Simulation summary

TaWGaB₂ [Pmmn, orthorhombic], (001) slab by DFT (r2SCAN) (remark: on (001), next to Ga) => ΔE‡_diss(H₂O*, r²SCAN) 0.41 eV, DFT-r2SCAN transition-state energy for bond cleavage in H₂O -0.07 eV, r2SCAN final-state (FS) energy of H₂O split into neighbouring adsorbates -1.26 eV